Q: What does r²SCAN+rVV10 give for CuInTiS3 (#63)?
A: The total magnetic moment is 0.00 μB per formula unit.

Task: estimate the r²SCAN result for Mg32Nb15AsO72 (P3).
Answer: total magnetic moment 0.00 μB per formula unit

Q: What does r²SCAN+rVV10 give for K3Sr2Y3Se8 (#6)?
A: The total magnetic moment is 0.00 μB per formula unit.

Q: What does GGA-PBEsol give for ScIrCoSi (#216) (remark: another spin order may be lower)?
A: The total magnetic moment is 1.0 μB per formula unit.

Q: What does r²SCAN give for K2Ta2O5 (#131)?
A: The total magnetic moment is 0.00 μB per formula unit.

Task: estimate the r²SCAN result for Tl2Cu2TiS4 (P42/mcm).
Answer: total magnetic moment 0.00 μB per formula unit

Q: What does r²SCAN+rVV10 give for AcTcGe (#129)?
A: The total magnetic moment is 0.00 μB per formula unit.

Q: What does r²SCAN give for La8Si5ON14 (#2)?
A: The total magnetic moment is 0.00 μB per formula unit.

Task: estimate the SCAN result for europium telluride (#225).
Answer: total magnetic moment 7.00 μB per formula unit

Task: estimate the GGA-PBEsol result for PrTiGe (P4/nmm) (remark: doubtful: the cells may be in different spin or electronic states, so their differences needn't come from the stated change; other calculations of this phase find no net moment).
Answer: total magnetic moment 2.37 μB per formula unit

Task: estimate the r²SCAN+U result for Cs2MnCl5 (#62).
Answer: total magnetic moment 0.00 μB per formula unit

Q: What does r²SCAN+U+rVV10 give for FeNbCl8 (#63)?
A: The total magnetic moment is 0.00 μB per formula unit.

Q: What does r²SCAN give for Mn2FeNi6Ir3 (P-3m1)?
A: The total magnetic moment is 14.2 μB per formula unit.

Q: What does r²SCAN+rVV10 give for barium selenide (#63)?
A: The total magnetic moment is 0.00 μB per formula unit.

Task: estimate the r²SCAN result for Cd2MnV2O8 (#64) (remark: another spin order may be lower).
Answer: total magnetic moment 4.99 μB per formula unit

Q: What does r²SCAN+rVV10 give for RuSbAs (#14)?
A: The total magnetic moment is 0.00 μB per formula unit.

Q: What does r²SCAN give for La2SbTe (#166)?
A: The total magnetic moment is 0.00 μB per formula unit.

Task: estimate the r²SCAN+rVV10 result for Ba2NiCu2 (#166).
Answer: total magnetic moment 0.00 μB per formula unit

Q: What does r²SCAN+SOC give for EuCuSBr (P4/nmm) (remark: another spin order may be lower)?
A: The total magnetic moment is 6.90 μB per formula unit.

Q: What does r²SCAN+rVV10 give for K4SnSe4 (P-421c)?
A: The total magnetic moment is 0.00 μB per formula unit.

Task: estimate the r²SCAN result for SrCrNiAs2 (#119).
Answer: total magnetic moment 2.0 μB per formula unit

Q: What does r²SCAN give for ScGa(BO3)2 (R-3)?
A: The total magnetic moment is 0.00 μB per formula unit.

Task: estimate the r²SCAN result for Fe15Co (#221).
Answer: total magnetic moment 41.19 μB per formula unit

Q: What does r²SCAN+U+rVV10 give for KNaFe2Br8 (#147)?
A: The total magnetic moment is 0.00 μB per formula unit.